Calculated properties

Crystal  Space group  Theory  Remark  Result
As4BeSn2Zn  I-42m  PBEsol  -  conventional cell volume 375.7 Å³; number of formula units Z 2
CaIn3Y5  P6_3/mcm  r2SCAN  -  conventional cell volume 515.3 Å³; number of atoms in the cell 18
Bi2Sb4Se9  P-1  rev-vdW-DF2  -  conventional cell volume 416.9 Å³; number of formula units Z 1
Mg2Pd3Sc3  P4mm  r2SCAN  -  conventional cell volume 149.3 Å³; number of atoms in the cell 8
Au2PdZn2  R-3m  PET-OMat-S (machine-learned potential)  -  conventional cell volume (hexagonal axes, 15 atoms) 239.4 Å³
CrFe3  Pm-3m  PBEsol  doubtful  conventional cell volume 41.56 Å³; number of atoms in the cell 4; volume per atom 10.39 Å³
CoPd3Sr4  Amm2  r2SCAN  -  conventional cell volume 444.3 Å³; number of formula units Z 2
KLuSe3Zn  Cmcm  r2SCAN  -  conventional cell volume 641.8 Å³; number of formula units Z 4